Calculated properties

IrPdIn2 [No. 123] | r2SCAN meta-GGA | nearest neighbours (Ir–In): 2.81 Å | nearest neighbours (Pd–In): 2.81 Å
IrCuZn [No. 12] | r2SCAN meta-GGA | nearest neighbours (Ir–Ir): 2.57 Å | nearest neighbours (Cu–Cu): 2.59 Å | nearest neighbours (Cu–Zn): 2.60 Å
YPd4Cu2Ga [No. 166] | r2SCAN meta-GGA | nearest neighbours (Pd–Ga): 2.43 Å | nearest neighbours (Pd–Cu): 2.59 Å | nearest neighbours (Y–Pd): 2.83 Å
AgAuTe2 [No. 123] | r2SCAN meta-GGA | nearest neighbours (Ag–Te): 2.90 Å | nearest neighbours (Au–Te): 2.90 Å
Li5ThO5 [C2/m] | r2SCAN meta-GGA | nearest neighbours (Li–O): 1.87 Å | nearest neighbours (Th–O): 2.19 Å
AgTi4S8 [No. 166] | r2SCAN meta-GGA | nearest neighbours (Ti–S): 2.43 Å | nearest neighbours (Ag–S): 2.72 Å
Y2ScIn9 [No. 123] | r2SCAN meta-GGA | nearest neighbours (In–In): 3.17 Å | nearest neighbours (Sc–In): 3.17 Å | nearest neighbours (Y–In): 3.24 Å
iron orthovanadate [No. 30] | r2SCAN+U | nearest neighbours (V–O): 1.71 Å | nearest neighbours (Fe–O): 1.99 Å